rhombohedral GaAlP2 (R3m); r²SCAN shifted to the HSE06 gap; calculated absorption onset energy minus bandgap 0.57 eV; photon energy at which the direct absorption coefficient reaches 10 μm⁻¹ 3.61 eV; direct-transition absorption coefficient α(589 nm) 0.00 per μm; theoretical maximum power conversion efficiency of a 0.5 μm thick solar cell from direct absorption 5.0 %